1. Y5ScAl4 in P4/mmm, no. 123: r²SCAN resistivity times mean free path along worst axis 68.1 ×10⁻¹⁶ Ω m², spin polarisation of current 29 %
2. Zr2RuPtSb2 in I-42d, no. 122, at a temperature of 300 K: r²SCAN lattice thermal conductivity (a) 12 W/(m K), lattice thermal conductivity (b) 12 W/(m K), lattice thermal conductivity (c) 10 W/(m K)
3. IrV3O9 in C2/c, F on O's site, site 8f at 0.1 0.39 0.91: HSE06 (remark: further charges may be stable) transition level above valence band (+1/0) 0.50 eV
4. MnSb4O6Cl2 in P212121: HSE06 sizes of the largest moments within atomic spheres (Mn) 4.21 μB
5. BeO in P63mc, Ru migration by the interstitial mechanism, wurtzite, charge +2: HSE06 migration barrier (in all three dimensions) 3.26 eV
6. La5Sn4 in C2/m, no. 12: r²SCAN net spin moment (with spin-orbit coupling) 0.28 μB per formula unit
7. LaNiCu2 in Cmcm, no. 63: r²SCAN volume 17.3 Å³ per atom
8. Rb3Sb2Br9 in P-3m1, no. 164, holes in the valence band: HSE06 + spin-orbit coupling Seebeck coefficient at 900 K (doping 1e+18 per cm³) 637 μV/K, Seebeck coefficient at 900 K (doping 1e+19 per cm³) 439 μV/K, Seebeck coefficient at 900 K (doping 1e+20 per cm³) 242 μV/K, Seebeck coefficient at 900 K (doping 1e+21 per cm³) 56 μV/K
9. La3Rh2In3Ge in P-62m: r²SCAN field gradient Vzz (In) -16.1 ×10²¹ V/m², field gradient's asymmetry (In) 0.51, quadrupole coupling size (In) 301 MHz, highest NQR line (In) 49.2 MHz, field gradient Vzz (Ge) 3.84 ×10²¹ V/m², field gradient's asymmetry (Ge) 0.00
10. Lu2MoO5 in C2/m, no. 12: r²SCAN density 8.60 g/cm³, energy above competing phases 68 meV/atom, cohesive energy 6.72 eV/atom
11. platinum diarsenide (PtAs2) in C2/c, no. 15, (100) face: r²SCAN surface energy 0.83 J/m²
12. Ca2Pt2Al3 in C2/m, no. 12: r²SCAN elastic constant (C44) 80.1 GPa, elastic constant (C55) 47.0 GPa, elastic constant (C66) 36.8 GPa, elastic constant (C15) -4.1 GPa, elastic constant (C25) -2.0 GPa, elastic constant (C35) 39.2 GPa
13. MgSe2O7 in P-1, at 300 K: r²SCAN isochoric heat capacity 1.97 MJ/(m³ K)
14. BaCl2·H2O in Pnma, no. 62, Cl_i defect, at the chemical potential limit most favorable to the defect: r2SCAN with HSE06 band edges formation energy with Fermi level in mid gap 1.11 eV
15. thortveitite-type cadmium pyroarsenate: r²SCAN field gradient Vzz (Cd) 5.65 ×10²¹ V/m², field gradient's asymmetry (Cd) 0.58, field gradient Vzz (As) 15.7 ×10²¹ V/m², field gradient's asymmetry (As) 0.08, quadrupole coupling size (As) 118 MHz, highest NQR line (As) 59.2 MHz
16. AcSb3S6 in P2_1/m, no. 11: r2SCAN+rVV10 electrons per atom (filled shells, S 3p) 4.6, band centre from the valence band top (filled shells, S 3p) -2.48 eV
17. AgMn7O12 in Im-3, no. 204: r2SCAN+U interband ε2 (0.5 eV) 4.6, interband ε2 (0.75 eV) 4.9, interband ε2 (1 eV) 6.0, interband ε2 (1.25 eV) 5.0, interband ε2 (1.5 eV) 2.8, interband ε2 (2 eV) 4.3
18. CaThV2O8 in I-4m2, no. 119: HSE06 magnetic moment 0.00 μB per atom
19. La2Pt3AgSn4 in P-4m2, no. 115: r²SCAN mean interband ε2 from 800 to 2500 nm 24
20. brannerite-type cadmium metavanadate in C2/m, no. 12, vanadium interstitial: r2SCAN with HSE06 band edges (remark: further charges may be stable) zero phonon line (hole capture at charge +3) 1.98 eV, relaxation energy (hole capture at charge +3) 0.75 eV, mean phonon energy (hole capture at charge +3) 72 meV, lower bound on the Huang Rhys factor (hole capture at charge +3) 10.4, classical barrier to nonradiative capture (hole capture at charge +3) 0.50 eV, emission peak if radiative (hole capture at charge +3) 1.23 eV
21. NiAl(110) on Ti-ended Ti2AlN(0001) (211 MAX structure): r2SCAN+rVV10 work of separation 4.40 J/m², work of adhesion (at most twice the metal's surface energy) 4.00 J/m², contact angle 0 degrees, spacing 2.16 Å
22. cubic lanthanum nitride (100)/trigonal calcium metaantimonate (10-12) junction: r2SCAN+rVV10 work of separation 1.40 J/m², shortest distance across 2.02 Å, interface dipole -1.45 eV
23. Fm-3m NdSb(100) on Cmcm BaPd(010): r2SCAN+rVV10 work of separation 0.85 J/m², shortest distance across 3.41 Å, contact potential 1.82 eV
24. ScTi2Ru3 in P4/mmm, (111) surface: PBEsol surface energy 2.80 J/m²